Calculated properties

| formula | space group | functional | result |
|---|---|---|---|
| Cr8 Cu3 Fe1 Se16 | #115 | r²SCAN | Se 4p electron count per atom (filled states) 4.6; DOS-weighted average of E − EF over occupied Se 4p states -3.11 eV |
| FeRh5Zn2B2 | P4/mbm | r²SCAN | Fe 3d electron count per atom (filled states) 6.4; DOS-weighted average of E − EF over occupied Fe 3d states -3.85 eV; Rh 4d electron count per atom (filled states) 8.4; DOS-weighted average of E − EF over occupied Rh 4d states -2.99 eV; Zn 3d electron count per atom (filled states) 10; DOS-weighted average of E − EF over occupied Zn 3d states -7.19 eV |